Simulation summary

compound	method	remark	result
RuSr on amorphous SiO2	r2SCAN with HSE06 band edges	a learned potential made the glass; doubtful	hole injection barrier 6.239 eV
GaN–AlLaO3 interface	r2SCAN with hybrid band edges	a learned potential made the glass	valence band discontinuity (barrier for holes) 0.904 eV
4H-SiC–Ba0.8Al0.2O1.1 interface	r2SCAN with hybrid band edges	a learned potential made the glass	valence band discontinuity (barrier for holes) 1.05 eV
interface between largely disordered Al3Ni and ZrO2, with 2 interfacial O atoms per nm²	r2SCAN with HSE06 band edges	a learned potential made the glass; doubtful	hole injection barrier 4.257 eV